Simulation summary

La2Rh4FeBi3 (P-4m2) by rMGGAC (remark: not the ground state) -> DOS within ~0.2 eV of E_F 0.682 states/eV per atom, spin polarization around the Fermi energy -13.09 %, maximum site-projected spin moment 3.282 μ_B
monoclinic Al₂Zr₂Se₃S₃ (Pm, monoclinic) by LDA -> DOS within ~0.2 eV of E_F 0.381 states/eV per atom
rhombohedral tantalum tungsten nitride (TaW₂N₃) (R32, rhombohedral), in the TaV₂N₃ lattice by optB88-vdW -> DOS within ~0.2 eV of E_F 0.401 states/eV per atom
cubic scandium aluminum gallium nitride (Sc₆AlGaN₂) (Fm3̄m, cubic) by r2SCAN -> DOS within ~0.2 eV of E_F 0.467 states/eV per atom
HfTiS2Se2 (P2/m) by rev-vdW-DF2 -> DOS within ~0.2 eV of E_F 0.153 states/eV per atom
HfMnAuRh (F-43m) by r2SCAN -> DOS within ~0.2 eV of E_F 0.569 states/eV per atom, ⟨v_F⟩ 6.108 10⁵ m/s, spin polarization around the Fermi energy -13.34 %, maximum site-projected spin moment 4.287 μ_B
monoclinic intermetallic Fe₂IrRh₆ (C2/m, monoclinic), (100) surface, 12.4 Å thin film by optB88-vdW -> DOS within ~0.2 eV of E_F 1.376 states/eV per atom, spin polarization around the Fermi energy 12.40 %, maximum site-projected spin moment 2.971 μ_B
Ag3In2Sn2 (I4mm), -1% biaxial strain in the (001) plane by SCAN -> DOS within ~0.2 eV of E_F 0.288 states/eV per atom
TaAu (P21/m), on the lattice of VAu by r²SCAN+SOC (remark: doubtful) -> DOS within ~0.2 eV of E_F 0.668 states/eV per atom
NbWSe2Te2 (P3m1) by vdW-DF -> DOS within ~0.2 eV of E_F 0.605 states/eV per atom
trigonal Nb₂Mo₂CN₃ (P3m1, trigonal), under uniaxial strain of -2.4% in the [0001] direction by PBEsol -> DOS within ~0.2 eV of E_F 0.442 states/eV per atom, E(ε) − E(0) 11.92 meV atom⁻¹, uniaxial stress (tension positive) -15.08 GPa
cubic intermetallic Mg₂Sr (Fd3̄m, cubic) by HSE06 (remark: doubtful) -> DOS within ~0.2 eV of E_F 0.745 states/eV per atom
rhombohedral intermetallic Rh₄Fe (R3̄m, rhombohedral) by PBEsol (remark: doubtful) -> DOS within ~0.2 eV of E_F 1.286 states/eV per atom, maximum site-projected spin moment 2.560 μ_B
cubic intermetallic FeIr₂Ga (Fm3̄m, cubic), under 6 GPa by LDA -> DOS within ~0.2 eV of E_F 0.728 states/eV per atom, ⟨v_F⟩ 2.623 10⁵ m/s, spin polarization around the Fermi energy -62.02 %, maximum site-projected spin moment 2.946 μ_B
Ni2Si (Fm-3m), on the lattice of Ir2Si by r2SCAN -> DOS within ~0.2 eV of E_F 0.586 states/eV per atom, ⟨v_F⟩ 5.086 10⁵ m/s, spin polarization around the Fermi energy 21.18 %, maximum site-projected spin moment 0.199 μ_B
cubic ruthenium palladium arsenide (RuPdAs) (F4̄3m, cubic), in the RuPdP lattice by WC -> DOS within ~0.2 eV of E_F 0.389 states/eV per atom, ⟨v_F⟩ 7.172 10⁵ m/s
tetragonal intermetallic HfIr₂Zn (P4/mmm, tetragonal) by PBEsol -> DOS within ~0.2 eV of E_F 0.196 states/eV per atom, ⟨v_F⟩ 5.970 10⁵ m/s, Hill-averaged shear modulus G_H 91.22 GPa, isotropic Young's modulus in the Voigt–Reuss–Hill (VRH) scheme 242.1 GPa, C11 320.0 GPa, C12 169.2 GPa
monoclinic titanium niobium nitride (Ti₂Nb₂N₃) (C2/m, monoclinic) by rSCAN -> DOS within ~0.2 eV of E_F 0.464 states/eV per atom
W3Rh (Fm-3m) by MS2 -> DOS within ~0.2 eV of E_F 1.425 states/eV per atom, ⟨v_F⟩ 2.823 10⁵ m/s
rhombohedral intermetallic SrAgCu₂ (R3m, rhombohedral), (112̄0) surface, 8.6 Å thin film by r2SCAN -> DOS within ~0.2 eV of E_F 0.407 states/eV per atom
TaW3 (Immm), +2% biaxial strain in the (001) plane by LDA (VWN)+SOC -> DOS within ~0.2 eV of E_F 0.389 states/eV per atom, ⟨v_F⟩ 7.249 10⁵ m/s
monoclinic Ti₂CN (C2/m, monoclinic), under uniaxial strain of +1.5% in the [100] direction by PBEsol -> DOS within ~0.2 eV of E_F 0.321 states/eV per atom, E(ε) − E(0) 2.929 meV atom⁻¹, uniaxial stress (tension positive) 7.068 GPa
hexagonal calcium zinc silicide (CaZnSi) (P6₃/mmc, hexagonal), (0001) in-plane biaxial strain of -0.75% by optPBE-vdW -> DOS within ~0.2 eV of E_F 0.248 states/eV per atom, E(ε) − E(0) 1.363 meV atom⁻¹, average in-plane stress (tensile positive) -1.146 GPa
tetragonal intermetallic Sc₂CoGa (P4/mmm, tetragonal) by r2SCAN -> DOS within ~0.2 eV of E_F 0.460 states/eV per atom, ⟨v_F⟩ 4.406 10⁵ m/s, spin polarization around the Fermi energy 15.94 %, Hill-averaged shear modulus G_H 53.40 GPa, isotropic Young's modulus in the Voigt–Reuss–Hill (VRH) scheme 134.0 GPa, C11 142.0 GPa